Au6ZrMg (C2/m) by r2SCAN → nearest neighbours (Au–Au) 2.90 Å, nearest neighbours (Mg–Au) 2.91 Å, nearest neighbours (Zr–Au) 2.92 Å
Ti6Ni2N (C2/m) by r2SCAN → nearest neighbours (Ti–N) 2.07 Å, nearest neighbours (Ti–Ni) 2.43 Å
Mg2RhO5B (Pbam) by r2SCAN → nearest neighbours (B–O) 1.36 Å, nearest neighbours (Mg–O) 1.96 Å, nearest neighbours (Rh–O) 2.03 Å
PaInTl2Te4 (P2/m) by r2SCAN+rVV10 → nearest neighbours (Pa–Te) 3.06 Å, nearest neighbours (In–Te) 3.11 Å, nearest neighbours (Tl–Te) 3.38 Å
La3Al2VO9 (C2/m) by r2SCAN+U → nearest neighbours (Al–O) 1.88 Å, nearest neighbours (V–O) 1.95 Å, nearest neighbours (La–O) 2.66 Å
C12H12AgN3O5 (P-1) by r2SCAN+rVV10 → nearest neighbours (C–H) 1.08 Å, nearest neighbours (O–N) 1.24 Å, nearest neighbours (C–N) 1.28 Å, nearest neighbours (C–O) 1.35 Å, nearest neighbours (C–C) 1.38 Å, nearest neighbours (Ag–N) 2.26 Å
KCd2Zn2P3 (R-3m) by r2SCAN → nearest neighbours (Zn–P) 2.37 Å, nearest neighbours (Cd–P) 2.53 Å, nearest neighbours (K–P) 3.35 Å
NpLiKBr5 (C2/c) by r2SCAN+rVV10 → nearest neighbours (Li–Br) 2.49 Å, nearest neighbours (Np–Br) 2.88 Å, nearest neighbours (K–Br) 3.22 Å
Mn2O5P (C2/c) by r2SCAN+U → nearest neighbours (P–O) 1.53 Å, nearest neighbours (Mn–O) 1.89 Å
Rb2RhF8 (C2/m) by r2SCAN → nearest neighbours (Rh–F) 1.83 Å, nearest neighbours (F–F) 1.98 Å, nearest neighbours (Rb–F) 2.74 Å
Ir3NiLa2Si4 (P-4m2) by r2SCAN → nearest neighbours (Ir–Si) 2.44 Å, nearest neighbours (Ni–Si) 2.44 Å, nearest neighbours (La–Ir) 3.20 Å
WPdPt14 (P4/mmm) by r2SCAN → nearest neighbours (W–Pt) 2.73 Å, nearest neighbours (Pt–Pt) 2.75 Å, nearest neighbours (Pd–Pt) 2.76 Å
Pd3RhCa2As4 (P-4m2) by r2SCAN → nearest neighbours (Pd–As) 2.43 Å, nearest neighbours (Rh–As) 2.52 Å, nearest neighbours (Ca–Pd) 3.26 Å
Fe3YBa4O12 (P-1) by r2SCAN+U → nearest neighbours (Fe–O) 1.80 Å, nearest neighbours (Y–O) 2.19 Å, nearest neighbours (Ba–O) 2.71 Å
K2SiO3 (P21/c) by r2SCAN → nearest neighbours (Si–O) 1.59 Å, nearest neighbours (K–O) 2.57 Å
Pt4Fe3W2 (C2/m) by r2SCAN → nearest neighbours (W–Fe) 2.61 Å, nearest neighbours (Fe–Pt) 2.66 Å, nearest neighbours (Pt–Pt) 2.71 Å